Calculated properties

| formula | space group | case | functional | result |
|---|---|---|---|---|
| ZnTe (zinc telluride) | P6<sub>3</sub>mc, no. 186 | Ho<sub>Zn</sub>, Wyckoff position 2b at (1/3, 2/3, 0.38), growth conditions that minimize the defect formation energy | r2SCAN+rVV10 with HSE06 band edges | formation energy at the VBM for charge state +1 0.52 eV; formation energy at the VBM for charge state -1 4.40 eV |
| Cu<sub>2</sub>ScInO<sub>4</sub> | P-3m1, no. 164 | Ho<sub>In</sub>, at the allowed chemical potentials that minimize its formation energy | r2SCAN with HSE06 band edges | formation energy at the VBM for charge state 0 0.47 eV |